DFT results

Formula & Space group & Method & Remark & Result \\
\hline
rhombohedral Al3 Co3 Ti2 & #166 & PBEsol & - & unit cell volume (hexagonal axes) 624.5 Å³; number of atoms in the cell 48; volume per atom 13.01 Å³ \\
monoclinic As1 La3 P1 Se1 & #15 & r²SCAN & - & cell volume V (24 atoms) 688.4 Å³ \\
Pd2Ag2Al & I4/mmm & PET-OMAD-S (machine-learned potential) & - & unit cell volume 151.2 Å³; number of formula units Z 2; volume per atom 15.12 Å³ \\
MgCd2S2Te & P3m1 & HSE06 & - & cell volume 166.2 Å³; number of atoms in the cell 6 \\
trigonal Ir2 P2 Pm1 & #152 & r²SCAN & - & unit cell volume 273.2 Å³; number of formula units Z 3 \\
cubic indium (In) & #225 & PBE & - & cell volume V (4 atoms) 108.3 Å³ \\
monoclinic As1 S3 Se2 Th6 & #12 & r²SCAN & - & unit cell volume (Z = 2) 599.8 Å³ \\
In2Ga3AlP6 & P3m1 & r²SCAN & - & cell volume (Z = 1) 264.9 Å³ \\
monoclinic Co4 Ru1 & #12 & PBEsol & - & cell volume V (10 atoms) 109.2 Å³ \\
SrBeI4 & I41/a & r²SCAN & - & cell volume V (Z = 4) 871.0 Å³ \\
V4Al2CO & P-3m1 & MACE-MPA-0 (machine-learned potential) & - & cell volume V 104.3 Å³; number of formula units Z 1 \\
orthorhombic Ag2 Cd1 Se4 Sn1 & #39 & PBEsol & - & unit cell volume 876.8 Å³; number of formula units Z 4 \\
monoclinic N3 Sc1 W1 & #15 & r²SCAN & - & unit cell volume 558.4 Å³; number of atoms in the cell 40 \\
rhombohedral C1 Cr2 In1 & #160 & HISS & - & unit cell volume (hexagonal axes, Z = 3) 142.3 Å³ \\
monoclinic Co3 Mg1 O4 & #12 & rigid-ion Morse (force field) & not the ground state & unit cell volume 152.7 Å³; number of formula units Z 2 \\
monoclinic Mg6 S5 Te1 & #8 & r2SCAN+D3(BJ) & - & volume of the unit cell 601.5 Å³; number of formula units Z 2; volume per atom 25.06 Å³ \\